First-principles data

crystal & space group & method & result \\
\hline
SnWO5 (tin tungsten oxide) & Pmn21, orthorhombic & PBEsol & volume of the unit cell (14 atoms) 197.1 Å³ \\
Ag5Sn & Cmmm & r²SCAN & cell volume 219.7 Å³; number of atoms in the cell 12 \\
ThNi2Ge2 (thorium nickel germanide) & P4/nmm, tetragonal & PBEsol & cell volume V 162.4 Å³; number of formula units Z 2 \\
AuGePSe & R3m, rhombohedral & PBEsol & unit-cell volume (hexagonal axes) 270.8 Å³; number of formula units Z 3 \\
Tl2Zr(BO3)2 & R-3m, rhombohedral & r2SCAN+rVV10 & unit cell volume (hexagonal axes) 460.3 Å³; number of atoms in the cell 33; volume per atom 13.95 Å³ \\
BaZnO2 & P3121 & HISS & cell volume V (Z = 3) 199.3 Å³; volume per atom 16.61 Å³ \\
In2AlAs3 (indium aluminum arsenide) & I-4m2, tetragonal & PBE & unit cell volume (12 atoms) 328.7 Å³ \\
RbCuO (rubidium copper oxide) & R-3c, rhombohedral & r2SCAN+U & unit cell volume (hexagonal axes, Z = 72) 4981 Å³ \\
HfSn3Se8 (hafnium tin selenide) & P2/m, monoclinic & PBE+D3(BJ) & volume of the unit cell 303.8 Å³; number of formula units Z 1 \\
Ba-La-Pt compound BaLaPt4 & F-43m, cubic & MACE-MPA-0 (machine-learned potential) & unit cell volume (Z = 4) 507.5 Å³ \\
antifluorite diberyllium boride & Fm-3m, cubic & PBE0 & unit cell volume 94.68 Å³; number of formula units Z 4 \\
SrTiIrO6 & P312 & r²SCAN & unit-cell volume (9 atoms) 123.8 Å³ \\
Ni2HfZrS6 (nickel hafnium zirconium sulfide) & P3m1, trigonal & r2SCAN+rVV10 & unit cell volume 372.8 Å³; number of atoms in the cell 20; volume per atom 18.64 Å³ \\
antifluorite lithium telluride & - & HSEsol & unit cell volume 267.5 Å³; number of atoms in the cell 12 \\
α-dysprosium(III) sulfide & - & HSE06 & unit cell volume (Z = 4) 427.0 Å³; volume per atom 21.35 Å³ \\
ZrSeH2 & R3m, rhombohedral & r²SCAN & conventional cell volume (hexagonal axes) 148.3 Å³; number of atoms in the cell 12; volume per atom 12.36 Å³ \\
Ba2PdO3 (barium palladium oxide) & Immm, orthorhombic & HISS & unit-cell volume 206.6 Å³; number of atoms in the cell 12 \\
SrNbS3 (strontium niobium sulfide) & Pm-3m, cubic & TM & cell volume (Z = 1) 111.7 Å³ \\
Sn7Si (tin silicide) & R3m, rhombohedral & r2SCAN+SOC & cell volume (hexagonal axes, 24 atoms) 798.0 Å³ \\
MgMnTe2 (magnesium manganese telluride) & P-3m1, trigonal & r2SCAN+rVV10 & conventional cell volume (4 atoms) 101.2 Å³ \\
B2 ScIr & Pm-3m & LDA & volume of the conventional unit cell 31.62 Å³; number of atoms in the cell 2 \\
Y-Rh-Bi compound YRhBi2 & P4/nmm, tetragonal & PBEsol & conventional cell volume 190.6 Å³; number of formula units Z 2; volume per atom 23.83 Å³ \\
Al2NP & Pmn21 & MACE-MPA-0 (machine-learned potential) & cell volume (Z = 2) 118.5 Å³ \\
Th2CoAu3 & P-6m2 & r²SCAN & unit cell volume 133.1 Å³; number of formula units Z 1 \\